First-principles data

Sr2NiPdO5 [Cmc21] by r2SCAN+U -> elastic stiffness constant C44 55.3 GPa, elastic stiffness constant C55 36.1 GPa, elastic stiffness constant C66 47.1 GPa